Computed values

- HfNi3Cu2 intermetallic (R3m, no. 160): r2SCAN volume of the conventional unit cell (hexagonal axes) 222.1 Å³, number of formula units Z 3
- In5GaP5As (P3m1): r²SCAN+SOC volume of the conventional unit cell 303.0 Å³, number of formula units Z 1
- Ba2Sr6Ca3 intermetallic (R-3m, no. 166): r2SCAN volume of the conventional unit cell (hexagonal axes, Z = 3) 1804 Å³
- copper manganese antimonide (CuMnSb) (I-4m2, no. 119): PBEsol volume of the conventional unit cell (6 atoms) 106.8 Å³, volume per atom 17.80 Å³